Computed values

In2Ge2Te7 in #227; SevenNet-0 (machine-learned potential); V/N 31.8 Å^3/atom
SnAg5Sc6 in #71; r²SCAN; Sc 3d electron count per atom (filled states) 1.8; centre of gravity of the occupied Sc 3d states with respect to the Fermi energy -1.82 eV; Ag 4d electron count per atom (filled states) 9.7; centre of gravity of the occupied Ag 4d states with respect to the Fermi energy -5.34 eV; Sn 5s electron count per atom (filled states) 1.5; centre of gravity of the occupied Sn 5s states with respect to the Fermi energy -7.98 eV
BaAgBi2 in P4/nmm; r²SCAN+rVV10; Bi 6p electron count per atom (filled states) 3.9; centre of gravity of the occupied Bi 6p states with respect to the Fermi energy -1.77 eV
zinc oxide, tin–tin defect pair (Sn_Zn–Sn_Zn); PBE0 (remark: Sn_Zn–Sn_Zn(+4) may not be converged); metastable (4+/3+) CTL above the VBM 1.91 eV
AuSiP in #160; r²SCAN; G 42.8 GPa; E-modulus 110 GPa; Poisson's ratio 0.29; ρ 6.98 g/cm^3; bulk modulus (K) 78.0 GPa; A_U 3.4
CuSeO4·H2O in P-1; r²SCAN + spin-orbit coupling; spin magnetization 0.12 T
SnSc in #62; r²SCAN; reflectivity (450 nm) 45 %; reflectivity (550 nm) 45 %; reflectivity (633 nm) 47 %; reflectivity (650 nm) 47 %
AuRhO2 in R-3m, +5.4% shear strain between [1-100] and [0001]; LDA (remark: doubtful: the gap is so narrow that the bands may be inverted); hole effective mass m_h* harmonically averaged over directions 2.011 m_0
Ru2W in #194; r²SCAN; ρ_ab (phonon-limited, 300 K) 17.14 micro-ohm cm; phonon-limited electrical resistivity ρ_c at 300 K 23.20 micro-ohm cm; e-ph coupling constant 0.762; electronic mean free path at T = 300 K 4.020 nm
Ca3(AsO4)2 in C2/m; r²SCAN; As–O nearest-neighbor distance 1.69 Å; Ca–O nearest-neighbor distance 2.32 Å
BiSc2Sb in #156, 2/2 SL; mBEEF; D(E) averaged from about 0.4 eV below to about 0.4 eV above E_F 0.225 states/eV per atom
magnesium imide in #175, magnesium-site aluminum, site 6k, fractional coordinates 0.13, 0.72, 0.5, μ_i from the compound's decomposition phase equilibrium; r²SCAN with HSE06 band edges; formation energy (charge +1, Fermi level at VBM) -1.78 eV; formation energy (charge 0, Fermi level at VBM) 1.61 eV; formation energy (charge -1, Fermi level at VBM) 5.17 eV